Computed values

HSE predicts that ordered In0.8Al0.2As (space group C2) has a volume of the unit cell (40 atoms) of 1090 Å³.

r²SCAN predicts that B4CrTi3 (space group R-3m) has a volume of the conventional unit cell (hexagonal axes, 24 atoms) of 259.5 Å³.

PET-OMat-S (machine-learned potential) gives Mg2ScZn (space group F-43m) a volume of the unit cell of 318.5 Å³ and a number of atoms in the cell of 16.

optB86b-vdW gives V2Pt3 (space group I4/mmm) a cell volume of 143.0 Å³ and a number of formula units Z of 2.

r²SCAN gives AuLi2Sn (space group F-43m) a cell volume V of 271.8 Å³ and a number of atoms in the cell of 16.

r²SCAN predicts that K2LiFe3Se4 (space group Cm) has a volume of the conventional unit cell of 444.2 Å³, a number of atoms in the cell of 20 and a volume per atom of 22.21 Å³.

HSE predicts that BCu2InS4 (space group I-4) has a unit cell volume (Z = 2) of 283.2 Å³.

GGA-PBE predicts that ordered In0.75Al0.25P0.5Sb0.5 (space group R3m) has a volume of the conventional unit cell (hexagonal axes, 24 atoms) of 718.5 Å³ and a volume per atom of 29.94 Å³.

GGA-PBEsol predicts that ordered InGaSb0.5As0.5Bi (space group R3m) has a volume of the conventional unit cell (hexagonal axes, 48 atoms) of 1522 Å³.

SevenNet-0 (machine-learned potential) gives PZr (space group Fm-3m) a unit cell volume (8 atoms) of 149.1 Å³.

GGA-PBEsol gives Al6AsN5 (space group Cm) a cell volume of 288.7 Å³ and a number of formula units Z of 2.

SevenNet-l3i5 (machine-learned potential) gives Al3C4Nb2 (space group P63/mmc) a unit cell volume (Z = 2) of 205.2 Å³ and a volume per atom of 11.40 Å³.

Stillinger-Weber (force field) gives HgZn2S2Se (space group Imm2) a unit cell volume of 269.3 Å³ and a number of formula units Z of 2.

PET-OMAD-S (machine-learned potential) gives ordered Sc0.25In0.75N (space group Pm-3m) a cell volume V (8 atoms) of 98.15 Å³.

BEEF-vdW gives EuIr2Si2 (space group I4/mmm) a unit cell volume (10 atoms) of 174.0 Å³.

r²SCAN predicts that CsMo3S3 (space group P63/m) has a unit cell volume (14 atoms) of 339.8 Å³ and a volume per atom of 24.27 Å³.

MACE-MPA-0 (machine-learned potential) predicts that ordered In0.5Ga0.5Bi (space group Pmm2) has a volume of the conventional unit cell of 142.8 Å³, a number of atoms in the cell of 4 and a volume per atom of 35.70 Å³.

HISS predicts that CaRu2SiGe (space group I4mm) has a unit cell volume of 171.7 Å³ and a number of atoms in the cell of 10.

PET-OMAD-S+D3(BJ) (machine-learned potential) gives MgHgZnS3 (space group P3m1) a cell volume (6 atoms) of 129.6 Å³.

HSE06+D3 gives NiTa2O6 (space group P42/mnm) (remark: D3 may have made this false) a unit cell volume (Z = 2) of 200.2 Å³ and a volume per atom of 11.12 Å³.

r2SCANh gives CsNO2 (space group Amm2) a unit cell volume (8 atoms) of 163.4 Å³.

EAM (force field) predicts that W3Ta3PtAg (space group Pmmm) (remark: doubtful: it relaxed to a cell whose proportions differ from the given one's by over 8%) has a unit cell volume of 137.0 Å³ and a number of formula units Z of 1.

r²SCAN gives AuCuHfTi (space group P4mm) a conventional cell volume (Z = 1) of 66.88 Å³ and a volume per atom of 16.72 Å³.

r2SCAN+rVV10 gives NbS3Se3Sn3Ta2 (space group P63) a cell volume (Z = 2) of 534.0 Å³.

PET-OMat-S (machine-learned potential) gives ordered PbSe0.5Te0.5 (space group Pmm2) a cell volume of 133.1 Å³ and a number of atoms in the cell of 4.

r2SCANh predicts that Cd2H6Ru (space group Fm-3m) has a cell volume V of 323.3 Å³ and a number of formula units Z of 4.

CHGNet 0.3.0 (machine-learned potential) predicts that BaK2Si4 (space group Ima2) (remark: doubtful: it relaxed to a cell whose proportions differ from the given one's by over 8%) has a unit cell volume of 1703 Å³ and a number of formula units Z of 8.

PBEsol+D3 gives BiKO3 (space group R-3c) a unit cell volume (hexagonal axes, 30 atoms) of 451.6 Å³.

MACE-MPA-0 (machine-learned potential) gives Cd2CuPt3 (space group P-3m1) a unit cell volume (Z = 1) of 97.91 Å³.

GGA-PBEsol predicts that PtPd3Ni4 (space group I4/mmm) has a volume of the conventional unit cell of 202.7 Å³, a number of formula units Z of 2 and a volume per atom of 12.67 Å³.

MACE-MPA-0 (machine-learned potential) predicts that Zn3Co (space group I4/mmm) has a cell volume of 103.7 Å³, a number of formula units Z of 2 and a volume per atom of 12.96 Å³.

r2SCAN+rVV10 gives Cu2GeTe3 (space group Imm2) a unit cell volume of 316.4 Å³ and a number of atoms in the cell of 12.